Simulation summary

| compound | symmetry | theory | formation energy per atom [eV/atom] |
|---|---|---|---|
| ordered HgSnAs$_{0.5}$Sb$_{1.5}$ | C2 | vdW-DF2 | 0.1 |
| ordered Sn$_{0.5}$Ge$_{0.5}$Bi$_2$Te$_4$ | C2/m | r2SCAN+rVV10 | -0.2 |
| ordered InSb$_{0.2}$As$_{0.4}$P$_{0.4}$ | C2 | r2SCAN+rVV10 | -0.3 |
| SrCaScO$_3$Cl | P4/nmm | r2SCAN+rVV10 | -3.4 |